Calculated properties

Compound & Symmetry & Theory & Result \\
\hline
Na2H4AlO4Cl & P4/nmm & DFT (PBEsol) & unit cell volume 281.9 Å³; number of atoms in the cell 24 \\
Ga8P7As & Cm & PET-OMAD-S (machine-learned potential) & unit cell volume 654.6 Å³; number of atoms in the cell 32 \\
Hf6RuZn5 & Cmmm & DFT (r2SCAN) & unit cell volume 420.5 Å³; number of formula units Z 2 \\
LiTaPtZn & F-43m & DFT (LDA) & volume of the unit cell 221.9 Å³; number of formula units Z 4 \\
HfZrTi2O8 & Pm & DFT (PBE) & unit cell volume 229.7 Å³; number of formula units Z 1 \\
LaInGa2O6 & Pnma & DFT (r2SCAN) & volume of the conventional unit cell (80 atoms) 968.8 Å³ \\
Sc2Hf2O7 & C2/m & MACE-MPA-0 (machine-learned potential) & cell volume 327.0 Å³; number of atoms in the cell 22 \\
ZrSSe & R3m & PBE+D3(BJ) & unit cell volume (hexagonal axes) 204.9 Å³; number of formula units Z 3; volume per atom 22.77 Å³ \\
Cd2Ru2O7 & Fd-3m & DFT (r2SCAN) & cell volume V (Z = 8) 1041 Å³; volume per atom 11.83 Å³ \\
FeSi-type RuSi & P213 & DFT (r2SCAN) & unit-cell volume (Z = 4) 104.1 Å³; volume per atom 13.01 Å³ \\
perovskite KMgF3 & Pm-3m & DFT (PBEsol) & unit cell volume (5 atoms) 63.27 Å³ \\
Mg6NbO8 & Pmma & DFT (r2SCAN) & unit-cell volume (Z = 4) 610.8 Å³ \\